tetragonal VGe2 (No. 139), +5.4% shear strain between [001] and [110]
functional: HSE
lowest optical phonon at the zone centre (negative if imaginary): 168.5 cm⁻¹

rhombohedral Bi2PdSrO6 (No. 146)
functional: GGA-PBEsol
lowest optical phonon at the zone centre (negative if imaginary): 75.71 cm⁻¹

monoclinic ZrSe2Br2 (No. 12), -2.4% biaxial strain in the (001) plane
functional: HSE06+D3
lowest optical phonon at the zone centre (negative if imaginary): 57.22 cm⁻¹

tetrataenite (FeNi), -3% uniaxial strain along [100]
functional: r²SCAN
lowest optical phonon at the zone centre (negative if imaginary): 211.9 cm⁻¹

tetragonal PtLaSi (No. 109)
functional: HSE
lowest optical phonon at the zone centre (negative if imaginary): 65.18 cm⁻¹

cubic GaFeIrSc (No. 216)
functional: HSE
remark: doubtful: the run may have ended in a false, metastable or unconverged electronic or spin state
lowest optical phonon at the zone centre (negative if imaginary): -155.7 cm⁻¹

tetragonal ZnAg2GeTe4 (No. 121)
functional: GGA-PBEsol
lowest optical phonon at the zone centre (negative if imaginary): 33.49 cm⁻¹

monoclinic ZrCu2Na2O4 (No. 12)
functional: r²SCAN
lowest optical phonon at the zone centre (negative if imaginary): 63.89 cm⁻¹

trigonal Zn2KRbP2 (No. 164)
functional: SevenNet-0 (machine-learned potential)
lowest optical phonon at the zone centre (negative if imaginary): 45.74 cm⁻¹

tetragonal PdNbGe (No. 139)
functional: GGA-PBEsol
lowest optical phonon at the zone centre (negative if imaginary): 93.86 cm⁻¹
resistivity from phonons at 300 K (in the basal plane): 53.55 μΩ cm
resistivity from phonons at 300 K (along c): 50.85 μΩ cm
electron-phonon coupling constant λ: 0.310
electrons' mean free path at 300 K: 4.775 nm

Ge2S3Se (Pm), +1% biaxial strain in the (100) plane
functional: r2SCAN+rVV10
lowest optical phonon at the zone centre (negative if imaginary): 100.3 cm⁻¹

tetragonal Sn2Mo (No. 140)
functional: GGA-PBEsol
lowest optical phonon at the zone centre (negative if imaginary): 102.9 cm⁻¹
resistivity from phonons at 300 K (in the basal plane): 20.30 μΩ cm
resistivity from phonons at 300 K (along c): 30.58 μΩ cm
electron-phonon coupling constant λ: 0.186
electrons' mean free path at 300 K: 11.51 nm

monoclinic AlGaB2P4 (No. 6), -2.4% biaxial strain in the (100) plane
functional: r²SCAN
lowest optical phonon at the zone centre (negative if imaginary): 89.30 cm⁻¹

1T-NiTe2
functional: rVV10
lowest optical phonon at the zone centre (negative if imaginary): 74.42 cm⁻¹

orthorhombic NiTiGe (No. 62), +2% uniaxial strain along [010]
functional: GGA-PBEsol
lowest optical phonon at the zone centre (negative if imaginary): 106.4 cm⁻¹

orthorhombic Cu4PdLa (No. 65)
functional: GGA-PBEsol
lowest optical phonon at the zone centre (negative if imaginary): 57.60 cm⁻¹

orthorhombic Ti4N3 (No. 65), -2.25% uniaxial strain along [010], other dimensions held
functional: GGA-PBEsol
lowest optical phonon at the zone centre (negative if imaginary): 237.2 cm⁻¹

trigonal Mo3SnS5Te3 (No. 156)
functional: rVV10
lowest optical phonon at the zone centre (negative if imaginary): 14.42 cm⁻¹

LaPdMnGe2 (I-4m2), at 20 GPa
functional: HSE
remark: doubtful
lowest optical phonon at the zone centre (negative if imaginary): 105.2 cm⁻¹

monoclinic W2InScN6 (No. 6), -2% biaxial strain in the (100) plane
functional: SevenNet-0 (machine-learned potential)
lowest optical phonon at the zone centre (negative if imaginary): 43.74 cm⁻¹

monoclinic NbLu2KO6 (No. 12)
functional: GGA-PBEsol
lowest optical phonon at the zone centre (negative if imaginary): 58.02 cm⁻¹
mean electronic relative permittivity: 4.261
long-wavelength refractive index (mean over directions): 2.064

rhombohedral GaIn3ScN5 (No. 160)
functional: GGA-PBEsol
lowest optical phonon at the zone centre (negative if imaginary): 50.11 cm⁻¹

tetragonal CuCaTeF (No. 129)
functional: HSE
lowest optical phonon at the zone centre (negative if imaginary): 52.95 cm⁻¹

cubic SnMnF6 (No. 225)
functional: r²SCAN
remark: not the ground state; doubtful: two programs disagree under PBEsol
lowest optical phonon at the zone centre (negative if imaginary): -43.33 cm⁻¹

antifluorite Mg2Si, -1.2% uniaxial strain along [001]
functional: PET-OMAD-S (machine-learned potential)
lowest optical phonon at the zone centre (negative if imaginary): 254.6 cm⁻¹

tetragonal InY2CaC (No. 123)
functional: GGA-PBEsol
lowest optical phonon at the zone centre (negative if imaginary): 77.74 cm⁻¹
resistivity from phonons at 300 K (in the basal plane): 129.9 μΩ cm
resistivity from phonons at 300 K (along c): 187.3 μΩ cm
electron-phonon coupling constant λ: 0.659
electrons' mean free path at 300 K: 1.766 nm